At the r2SCAN+rVV10 level, Cs3Dy3HfS8 (R-3m, no. 166) shows a nearest neighbours (Hf–S) of 2.58 Å, a nearest neighbours (Dy–S) of 2.72 Å and a nearest neighbours (Cs–S) of 3.45 Å.